Simulation summary

## Y$_{4}$Te$_{2}$SeS$_{4}$ in C2/m
r²SCAN+rVV10 results
unit cell volume (Z = 2): 582.8 Å³
volume per atom: 26.49 Å³